r²SCAN predicts that ThGe2 (space group Cmcm) has a principal EFG component V_zz at the Th site of -7.04 ×10²¹ V/m², an asymmetry parameter of the electric field gradient at Th of 0.84, a Th quadrupolar coupling magnitude of 529 MHz and a highest ν_NQR(Th) of 144 MHz.